| compound | space group | functional | result |
|---|---|---|---|
| C11H5N3O4 | P-1 | HSE | calculated band gap 2.4 eV |
| In4(P2S6)3 | P21/c | r2SCAN+rVV10 | stiffness matrix element C11 32.1 GPa; stiffness matrix element C12 8.3 GPa; stiffness matrix element C13 10.6 GPa; stiffness matrix element C22 96.5 GPa; stiffness matrix element C23 24.3 GPa; stiffness matrix element C33 78.7 GPa |